We ran r²SCAN+D3(BJ)-ATM on C4H12Cl2CuN20 [P4nc] and found that its unit cell volume is 781.1 Å³, its number of atoms in the cell is 78 and its volume per atom is 10.01 Å³.
When Cd2Hg4STe5 [#156] is calculated with Stillinger-Weber (force field), the unit cell volume is 385.6 Å³, the number of atoms in the cell is 12 and the volume per atom is 32.13 Å³.